Simulation summary

According to r²SCAN+rVV10, Cu2In intermetallic (C2/c) has a cell volume V of 174.8 Å³, a number of formula units Z of 4 and a volume per atom of 14.56 Å³.

At the r2SCAN level, LaN (I4mm) shows a unit cell volume of 75.20 Å³, a number of atoms in the cell of 4 and a volume per atom of 18.80 Å³.